Task: estimate the HSE06+SOC result for BiScSe3 (bismuth scandium selenide) (P21/m).
Answer: intrinsic carrier conc. (T = 600 K) 1.4e+16 cm^-3 and intrinsic carrier conc. (T = 900 K) 4.3e+17 cm^-3

Task: estimate the r²SCAN+SOC result for RhPS4 (P-1) (remark: The undoped crystal's own electrons and holes change the coefficient by 10 μV/K or more up to 10¹⁸ per cm³ at 900 K, and the second set's often at heavier doping and lower temperature too. Those values hang on the gap, and on giving electrons and holes the same relaxation time. r2SCAN usually makes a gap too narrow. HSE06 gives these bands a gap of 2.11 eV).
Answer: intrinsic carrier conc. (T = 900 K) 1.6e+17 cm^-3

Task: estimate the r²SCAN+SOC result for lanthanum tantalum oxynitride (Fmmm) (remark: The undoped crystal's own electrons and holes change the coefficient by 10 μV/K or more up to 10¹⁹ per cm³ at 900 K, and the second set's often at heavier doping and lower temperature too. Those values hang on the gap, and on giving electrons and holes the same relaxation time. r2SCAN usually makes a gap too narrow. HSE06 gives these bands a gap of 1.60 eV).
Answer: intrinsic carrier conc. (T = 600 K) 1e+16 cm^-3 and intrinsic carrier conc. (T = 900 K) 5.1e+17 cm^-3

Q: What does r²SCAN+SOC give for SrCaAs2 (strontium calcium arsenide) (P-62m) (remark: The undoped crystal's own electrons and holes change the coefficient by 10 μV/K or more up to 10¹⁸ per cm³ at 300 K, up to 10¹⁹ at 600 K and up to 10²⁰ at 900 K, and the second set's often at heavier doping and lower temperature too. Those values, of which some even have their sign reversed, hang on the gap, and on giving electrons and holes the same relaxation time. r2SCAN usually makes a gap too narrow. HSE06 gives these bands a gap of 0.57 eV)?
A: The intrinsic carrier conc. (T = 300 K) is 1.5e+17 cm^-3, the intrinsic carrier conc. (T = 600 K) is 5.9e+18 cm^-3 and the intrinsic carrier conc. (T = 900 K) is 2.6e+19 cm^-3.

Q: What does HSE06+SOC give for SrZnHf2N4 (strontium zinc hafnium nitride) (Cmcm)?
A: The intrinsic carrier conc. (T = 900 K) is 5e+15 cm^-3.

Q: What does r²SCAN+SOC give for TiFeCoGa intermetallic (F-43m) (remark: The undoped crystal's own electrons and holes change the coefficient by 10 μV/K or more up to 10¹⁹ per cm³ at 300 K, up to 10²⁰ at 600 K and up to 10²⁰ at 900 K, and the second set's often at heavier doping and lower temperature too. Those values hang on the gap, and on giving electrons and holes the same relaxation time. HSE06 gives these bands a gap of 1.01 eV)?
A: The intrinsic carrier conc. (T = 300 K) is 1.4e+19 cm^-3, the intrinsic carrier conc. (T = 600 K) is 8.4e+19 cm^-3 and the intrinsic carrier conc. (T = 900 K) is 2.1e+20 cm^-3.

Q: What does r²SCAN+SOC give for Li2IrIn intermetallic (F-43m) (remark: The undoped crystal's own electrons and holes change the coefficient by 10 μV/K or more up to 10²¹ per cm³ at 300 K, up to 10²¹ at 600 K and up to 10²¹ at 900 K, and the second set's often at heavier doping and lower temperature too. Those values, of which some even have their sign reversed, hang on the overlap, and on giving electrons and holes the same relaxation time. HSE06 gives these bands no gap)?
A: The intrinsic carrier conc. (T = 300 K) is 7.4e+21 cm^-3, the intrinsic carrier conc. (T = 600 K) is 7.4e+21 cm^-3 and the intrinsic carrier conc. (T = 900 K) is 7.5e+21 cm^-3.

Q: What does r²SCAN+SOC give for Ca3Ge2P4 (P21/c) (remark: The undoped crystal's own electrons and holes change the coefficient by 10 μV/K or more up to 10¹⁸ per cm³ at 900 K, and the second set's often at heavier doping and lower temperature too. Those values hang on the gap, and on giving electrons and holes the same relaxation time. r2SCAN usually makes a gap too narrow. HSE06 gives these bands a gap of 1.37 eV)?
A: The intrinsic carrier conc. (T = 600 K) is 4.5e+15 cm^-3 and the intrinsic carrier conc. (T = 900 K) is 2.3e+17 cm^-3.

Task: estimate the HSE06+SOC result for Bi4Te5Se (C2/m).
Answer: intrinsic carrier conc. (T = 300 K) 1.4e+20 cm^-3, intrinsic carrier conc. (T = 600 K) 1.9e+20 cm^-3 and intrinsic carrier conc. (T = 900 K) 2.6e+20 cm^-3

Task: estimate the r²SCAN+SOC result for 3R-tungsten disulphide (remark: The undoped crystal's own electrons and holes change the coefficient by 10 μV/K or more up to 10¹⁸ per cm³ at 900 K, and the second set's often at heavier doping and lower temperature too. Those values hang on the gap, and on giving electrons and holes the same relaxation time. r2SCAN usually makes a gap too narrow. HSE06 gives these bands a gap of 1.45 eV).
Answer: intrinsic carrier conc. (T = 600 K) 2.6e+15 cm^-3 and intrinsic carrier conc. (T = 900 K) 1.6e+17 cm^-3

Task: estimate the HSE06+SOC result for InGa7Sb8 (indium gallium antimonide) (F-43m).
Answer: intrinsic carrier conc. (T = 300 K) 3.2e+14 cm^-3, intrinsic carrier conc. (T = 600 K) 6.6e+16 cm^-3 and intrinsic carrier conc. (T = 900 K) 6.7e+17 cm^-3

Q: What does HSE06+SOC give for ScHCl (R-3m)?
A: The intrinsic carrier conc. (T = 300 K) is 4.6e+20 cm^-3, the intrinsic carrier conc. (T = 600 K) is 5e+20 cm^-3 and the intrinsic carrier conc. (T = 900 K) is 5.7e+20 cm^-3.

Q: What does HSE06+SOC give for Re4Si7 (rhenium silicide) (Cm)?
A: The intrinsic carrier conc. (T = 300 K) is 5.7e+16 cm^-3, the intrinsic carrier conc. (T = 600 K) is 2.7e+18 cm^-3 and the intrinsic carrier conc. (T = 900 K) is 1.4e+19 cm^-3.

Q: What does r²SCAN+SOC give for NaTa3N5 (sodium tantalum nitride) (Cmcm) (remark: The undoped crystal's own electrons and holes change the coefficient by 10 μV/K or more up to 10²¹ per cm³ at 300 K, up to 10²¹ at 600 K and up to 10²¹ at 900 K, and the second set's often at heavier doping and lower temperature too. Those values hang on the overlap, and on giving electrons and holes the same relaxation time. r2SCAN can close a real gap. HSE06 gives these bands no gap)?
A: The intrinsic carrier conc. (T = 300 K) is 2.6e+21 cm^-3, the intrinsic carrier conc. (T = 600 K) is 2.8e+21 cm^-3 and the intrinsic carrier conc. (T = 900 K) is 2.9e+21 cm^-3.

Task: estimate the HSE06+SOC result for CaAlSiH (P3m1).
Answer: intrinsic carrier conc. (T = 600 K) 9.9e+15 cm^-3 and intrinsic carrier conc. (T = 900 K) 3.3e+17 cm^-3

Q: What does HSE06+SOC give for TiCoBi intermetallic (F-43m)?
A: The intrinsic carrier conc. (T = 600 K) is 7e+15 cm^-3 and the intrinsic carrier conc. (T = 900 K) is 4.7e+17 cm^-3.